Computed values

| compound | method | remark | result |
|---|---|---|---|
| Pmmn TaNi3(001) on a Fm-3m Co(111) substrate | r2SCAN+rVV10 | - | work of separation 4.80 J/m²; shortest distance across 2.38 Å; contact potential -0.209 eV |
| P63/mmc Pm(0001) on a P63/mmc InSe(0001) substrate | r2SCAN+rVV10 | this method failed a lab check: work of separation | work of separation 1.71 J/m² |
| Fm-3m DyH2(111) on a Fm-3m SrO(100) substrate | r2SCAN+rVV10 | this method failed a lab check: work of separation | work of separation 0.501 J/m² |
| I41/amd Mo2N(001) on an I4/mmm Ba2SnO4(001) substrate | r2SCAN+rVV10 | this method failed a lab check: work of separation | work of separation 1.06 J/m² |
| R3m Sb2TeSe2(0001) on an I41/a SrMoO4(101) substrate | r2SCAN+rVV10 | - | work of separation 0.32 J/m²; shortest distance across 3.07 Å |
| C2/m CuAl(11-2) on a F-43m HfPdSn(110) substrate | r2SCAN+rVV10 | this method failed a lab check: work of separation | work of separation 2.84 J/m² |
| F-43m AlSb(110) on a P3121 BaZnO2(10-10) substrate | r2SCAN+rVV10 | - | work of separation 1.84 J/m²; shortest distance across 1.73 Å; interface dipole 2.50 eV |
| R-3c TeO3(10-11) on R-3m Ba2PCl(10-14) | r2SCAN+rVV10 | - | work of separation 5.53 J/m²; shortest distance across 1.57 Å; interface dipole 4.10 eV |
| I-42d CuInSe2(110) on an I-42d CuGaTe2(110) substrate | r2SCAN+rVV10 | - | work of separation 1.02 J/m²; shortest distance across 2.40 Å; interface dipole 0.16 eV |
| Sn(100) on Mo2C(111) | r2SCAN+rVV10 | - | work of separation 2.52 J/m²; work of adhesion (at most twice the metal's surface energy) 1.19 J/m²; contact angle 0 degrees; spacing 1.53 Å |
| Fm-3m Cs2ZrCl6(111) on a P-3m1 CaCd2As2(0001) substrate | r2SCAN+rVV10 | - | work of separation 0.318 J/m²; shortest distance across 3.08 Å; interface dipole -0.831 eV |
| Os(0001) on TaN(10−11) (ε-TaN structure) | r2SCAN+rVV10 | - | work of separation 3.95 J/m²; work of adhesion (at most twice the metal's surface energy) 3.95 J/m²; contact angle 85.1 degrees; spacing 1.73 Å |